Within r2SCAN, Ba1 Ga4 Ni6 [P-6m2] is found to have a colour CIELAB (L*) of 79, a colour CIELAB (a*) of -1, a colour CIELAB (b*) of 8 and a colour CIELAB (C*) of 8. Within r2SCAN, Al2 Nb1 Zr2 [P4/mbm] is found to have a shear modulus of 72.9 GPa, a Young's modulus of 181 GPa, a Poisson ratio of 0.24, a density of 5.58 g/cm³, a hydrostatic bulk modulus of 116 GPa and a universal anisotropy index of 0.78. Within r2SCAN, Cl1 F2 Na1 [R-3m] (remark: without LO-TO splitting) is found to have a highest zone-center phonon of 476 cm-1. ZrNI [P4/nmm] was studied in B3PW91, where its calculated smallest direct gap equals 3.151 eV. Within r2SCAN, B10 Ba4 Cl1 F2 Na1 O18 [P21/c] is found to have an electron density of states mass of 0.80 m_e, an effective density of conduction states at 300 K of 1.8e+19 per cm³, a distance to the next conduction band of 0.28 eV, a hole mass of 5.9 m_e, a hole density of states mass of 6.2 m_e and an effective density of valence states at 300 K of 3.9e+20 per cm³. Within r²SCAN + SOC, electron carriers in As1 In2 P1 [I-42d] (remark: The undoped crystal's own electrons and holes change the coefficient by 10 μV/K or more up to 10¹⁸ per cm³ at 900 K, and the second set's often at heavier doping and lower temperature too. Those values hang on the gap, and on giving electrons and holes the same relaxation time. r2SCAN usually makes a gap too narrow. HSE06 gives these bands a gap of 0.88 eV) is found to have a highest power factor over relaxation time (with a coefficient of at least 100 microvolt per K, 900 K) of 4.2 ×10¹⁰ W/(m K² s). C20H14CdO10 [P-1] was studied in r²SCAN+rVV10, where its distance to the next valence band equals 0.07 eV. Within HISS, Ga1 Mg2 Mn1 N4(110) surface [Pmn21] (8.5 Å thin film) is found to have a surface ionization energy of 5.32 eV.